We ran isotropic Eliashberg theory in r²SCAN on titanium hydride [R-3m] (spin-orbit: if heavy) and found that its r2SCAN superconducting transition temperature from isotropic Eliashberg theory including any spin-orbit correction is 0.3 K. When Zn2Ag3La [P6/mmm] (spin-orbit: if heavy) is calculated with isotropic Eliashberg theory in r²SCAN, the r2SCAN superconducting transition temperature from isotropic Eliashberg theory including any spin-orbit correction is 0.8 K.